Compound, Space group, Functional, Unit-cell volume [Å³], Number of atoms in the cell
TlCuSe2, I-42d, PBE, 427.4, 16